DFT results

K3AgCd2F9 [P-3m1, #164] / DFT-r2SCAN / volume of the unit cell (15 atoms): 250.7 Å³ / volume per atom: 16.71 Å³